Zr4TiZn in P4/mmm by MACE-MPA-0 (machine-learned potential) (remark: doubtful: it relaxed to a cell whose proportions differ from the given one's by over 8%) → conventional cell volume (Z = 1) 125.0 Å³
KScTe2 in R-3m by SevenNet-0+D3(BJ) (machine-learned potential) → conventional cell volume (hexagonal axes) 374.2 Å³, number of formula units Z 3
10H-SiC in P3m1 by PET-MAD-S 1.6 (machine-learned potential) → conventional cell volume (20 atoms) 207.1 Å³, volume per atom 10.35 Å³
ordered Sn0.4Si0.6C in P3m1 by optB88-vdW → conventional cell volume (10 atoms) 128.5 Å³, volume per atom 12.85 Å³
magnesium antimonide in P213 by r²SCAN+rVV10 → conventional cell volume 583.0 Å³, number of atoms in the cell 20, volume per atom 29.15 Å³
InAlO3 in R3c by r²SCAN → conventional cell volume (hexagonal axes) 305.2 Å³, number of formula units Z 6
TaB3 in C2/m by HSE → conventional cell volume 156.6 Å³, number of atoms in the cell 16
SrHfPb2O6 in P4mm by r²SCAN → conventional cell volume (10 atoms) 147.5 Å³, volume per atom 14.75 Å³
MnCr2O7 in C2 by r²SCAN+U → conventional cell volume 283.6 Å³, number of formula units Z 2, volume per atom 14.18 Å³
Ga3Al2P3As2 in R3m by DFT-LDA → conventional cell volume (hexagonal axes) 621.2 Å³, number of formula units Z 3, volume per atom 20.71 Å³
Pt12AlSi3 in P4/mmm by HSE12 → conventional cell volume 231.6 Å³, number of atoms in the cell 16, volume per atom 14.48 Å³
HfZrNbS6 in P3m1 by PBE+D3(BJ) → conventional cell volume (Z = 1) 184.2 Å³
TaGe in P213 by r²SCAN → conventional cell volume (Z = 4) 133.3 Å³
WMoSe2S2 in P3m1 by r²SCAN+rVV10 → conventional cell volume 115.7 Å³, number of formula units Z 1, volume per atom 19.29 Å³
GaAlN2 in P3m1 by PET-OMAD-S (machine-learned potential) → conventional cell volume (8 atoms) 87.43 Å³
strontium orthostannate in Cmce by r²SCAN → conventional cell volume (Z = 4) 416.1 Å³
MgTi4SnC2 in P-6m2 by mBEEF → conventional cell volume (8 atoms) 120.1 Å³
Zr4CoAu in I422 by MACE-MPA-0 (machine-learned potential) → conventional cell volume (Z = 2) 240.5 Å³
Li2Cu2TeO6 in C2/m by r²SCAN → conventional cell volume 235.6 Å³, number of atoms in the cell 22
Zr5Pt2Cu3In3Sn2 in C2 by r²SCAN+rVV10 → conventional cell volume (30 atoms) 613.5 Å³
μ-Ta7Fe6 by MACE-MPA-0 (machine-learned potential) → conventional cell volume (hexagonal axes, Z = 3) 573.6 Å³, volume per atom 14.71 Å³
Cr3B2 in P4/mbm by MACE-MPA-0 (machine-learned potential) → conventional cell volume (Z = 2) 88.77 Å³, volume per atom 8.877 Å³
sodium perchlorate in I41/a by r²SCAN → conventional cell volume 297.4 Å³, number of formula units Z 4, volume per atom 12.39 Å³
HfAu4Cd in C2/m by HISS → conventional cell volume 221.6 Å³, number of formula units Z 2